First-principles data

According to r²SCAN+rVV10, Au3F8 in P21/c (at 300 K) has a κL of 1.5 W m-1 K-1, a lattice thermal conductivity κl in the absence of isotopic disorder of 1.5 W m-1 K-1, a lattice thermal conductivity at a crystallite size of 100 nm of 1.3 W m-1 K-1, a phonon thermal diffusivity Dph of 0.61 mm²/s, a CV per unit volume of 2.50 MJ/(m³ K) and an anharmonic phonon linewidth as a percentage of phonon frequency (weighted by heat capacity) of 3.4.
At the HSE06 level, HgZn5S4Te2 in R3, #146 shows a min. optical phonon freq. at Γ (imag. as negative) of 42.61 cm⁻¹.
At the r2SCAN level, ZrSiS in P4/nmm, #129 shows an occupation n_4d per Zr atom of 3.0, an occupied Zr 4d band center relative to the Fermi level of -3.81 eV, an occupation n_3p per Si atom of 2.8, an occupied Si 3p band center relative to the Fermi level of -4.11 eV, an occupation n_3p per S atom of 4.6 and an occupied S 3p band center relative to the Fermi level of -4.66 eV.
At the rVV10 level, CH2As4 in Pm shows a volume of 18.1 Å3/atom.
According to r2SCAN, MnFeSn in P-3m1 has a net spin moment of 0.00 μ_B/atom.
According to r²SCAN+rVV10, a Ni(111) contact to 1L-PtSe2 has an unrelaxed W_sep of 1.661 J/m^2, an equilibrium interlayer distance deq of 2.126 Å, a contact work function of 4.975 eV and a shift of the vacuum level caused by the 2D overlayer of 0.060 eV.
According to HSE06, Au2Sn in Pnma, #62 has a theoretical E_gap of 0.00 eV.
At the HSE06 level, a hydrogen interstitial in SrZrF6 in Cmme, #67 shows a (+/-) transition level above the valence band of 6.28 eV and a (+/-) transition level below the conduction band of 2.43 eV.
According to HSE06, a defect pair of copper replacing gallium and oxygen replacing arsenic in cubic GaAs has a complex binding energy (> 0 is attractive) for (Cu_{Ga}-O_{As})^0 from Cu_{Ga}^- + O_{As}^+ of 0.98 eV and a complex binding energy (> 0 is attractive) for (Cu_{Ga}-O_{As})^- from Cu_{Ga}^2- + O_{As}^+ of 1.27 eV.
At the r2SCAN level, MoGaGe in Fdd2, #43 shows an ε″ (interband, 0.5 eV) of 5.0, an ε″ (interband, 0.75 eV) of 4.5, an ε″ (interband, 1 eV) of 5.8, an ε″ (interband, 1.25 eV) of 9.7, an ε″ (interband, 1.5 eV) of 21 and an ε″ (interband, 2 eV) of 22.
At the r²SCAN with HSE06 band edges level, V on GaAs(001) (remark: this method failed a lab check: a barrier's change between two contacts on one III–V crystal; this method failed a lab check: a barrier's change between two nitrides or other such compounds on Si or Ge) shows a ΦBn of 0.756 eV and a ΦBp of 0.470 eV. Measurements on V on GaAs find a Schottky barrier for electrons of 0.8 eV (film, 1e+16 carriers per cm³, MOCVD-grown GaAs, metal deposited in UHV, I-V).
According to r2SCAN, HfCo6As4 in P-6m2, #187 has an electric field gradient Vzz at Hf of -8.13 ×10²¹ V/m², an asymmetry parameter η of the Hf EFG tensor of 0.17, a magnitude of the Hf quadrupole coupling constant of 662 MHz and a highest-frequency Hf NQR line of 142 MHz.
According to r²SCAN+rVV10, InPuSnBr6 in P-31c, #163 has a volume of 36.9 Å3/atom.
At the r2SCAN level, Li2SrSiO4 in P3121, #152 shows a Li RMS displacement per axis at 298 K of 0.100 Å, a Sr RMS displacement per axis at 298 K of 0.078 Å, a Si RMS displacement per axis at 298 K of 0.063 Å and an O RMS displacement per axis at 298 K of 0.082 Å.
According to r²SCAN + SOC, holes in SnWO4 in Pnna (remark: The undoped crystal's own electrons and holes change the coefficient by 10 μV/K or more up to 10¹⁸ per cm³ at 900 K, and the second set's often at heavier doping and lower temperature too. Those values hang on the gap, and on giving electrons and holes the same relaxation time. r2SCAN usually makes a gap too narrow. HSE06 gives these bands a gap of 2.05 eV) has a S (600 K, doping 1e+18 cm⁻³) of 778 μV K⁻¹, a S (600 K, doping 1e+19 cm⁻³) of 580 μV K⁻¹, a S (600 K, doping 1e+20 cm⁻³) of 382 μV K⁻¹ and a S (600 K, doping 1e+21 cm⁻³) of 186 μV K⁻¹.
At the r²SCAN+rVV10 level, Pd(IO3)2 in Pbca, #61 shows a CBM effective mass of 2.10 m_e.
According to r²SCAN+rVV10, PtGeF6 in C2/m has a shear elastic modulus of 17.9 GPa, a Young's modulus of 46.8 GPa, a Poisson ratio of 0.31, a density ρ of 6.22 g cm⁻³, an incompressibility K of 33.5 GPa and an elastic anisotropy index Aᵁ of 4.1.
According to r²SCAN+rVV10 and r²SCAN, Ag3TaTe2Se2 in Cmm2, #35 has a Fröhlich coupling constant α for electrons of 0.319, a conduction-band polaron binding energy of 5.8 meV, a m*_pol (electron) of 1.1 m_e, a Fröhlich α (holes) of 0.221, an Eb (hole polaron) of 4.0 meV and a hole effective mass including the polaron correction of 0.51 m_e.
According to r²SCAN+U, Sr18Co12O35 in P1, #1 has a ⟨V_Bader⟩(Sr) of 16.4 Å³, a ⟨V_Bader⟩(Co) of 9.6 Å³ and a ⟨V_Bader⟩(O) of 14.1 Å³.
According to r²SCAN+rVV10, SnSb2Te3 in P-3m1 has a L* of 84, a CIE a* of 0.00, a CIELAB b* of -3 and a colour coordinate C* (CIELAB) of 3.
At the r2SCAN level, HgMnTeO6 in Pna21, #33 shows a volume of 11.5 Å3/atom.
At the r²SCAN+rVV10 with HSE06 band edges level, CuAlSe2(101) [I-42d] contacted by Ta(110) [Im-3m] (remark: this method failed a lab check: a barrier's change between two metals on one substrate) shows a ΦBn of 0.921 eV and a ΦBp of 1.39 eV.
At the r2SCAN level, Sr3Al2Ge2 in Immm, #71 shows an energy of the highest-frequency phonon mode of 48 meV.
At the r2SCAN level, La2Ti2O7 in Cmc21 shows a Pugh's ductility index (B/G) of 1.99, a vl of 6.39 km s⁻¹, a transverse speed of sound of 3.51 km s⁻¹, an average sound velocity of 3.91 km s⁻¹, a characteristic Debye temperature Θ of 499 K and a minimum lattice thermal conductivity κ_min of 1.4 W m-1 K-1.
According to r2SCAN, YScS3 in Pnma, #62 (temp. 600 K) has a median MFP of heat-carrying phonons of 3.4 nm, a v_median of heat-carrying phonons of 2.6 km s⁻¹ and a median τ of heat-carrying phonons of 1.3 ps.
According to r2SCAN, Bi3TcO7 in P21 has a ⟨V_Bader⟩(Bi) of 17.8 Å³, a ⟨V_Bader⟩(Tc) of 10.1 Å³ and a ⟨V_Bader⟩(O) of 13.5 Å³.
According to r²SCAN+rVV10, Sb2Te(0001) [P-3m1] deposited on BaZnF4(110) [Cmc21] (remark: this method failed a lab check: work of separation) has an ideal work of separation of 0.28 J/m^2.
At the r²SCAN+rVV10 level, a-Ta0.6Zr0.4O2.3 (remark: a learned potential made the glass) shows a harmonic specific heat at 500 K of 0.400 J g⁻¹ K⁻¹ and a harmonic specific heat at 600 K of 0.414 J g⁻¹ K⁻¹.
At the r2SCAN level, Sc4Au5Al in P4/mmm, #123 shows an Au–Al nearest-neighbor distance of 2.82 Å and a Sc–Au nearest-neighbor distance of 2.90 Å.
At the r2SCAN level, Sr6Ca5Mg in Immm, #71 shows a theoretical E_gap of 0.00 eV.
According to r²SCAN+rVV10, ZnPtS2 in Pnnm, #58 has a volume of 18.6 Å3/atom.
At the r2SCAN level, FeCo3Ni3 in P63/m, #176 shows a net spin moment of 1.45 μ_B/atom.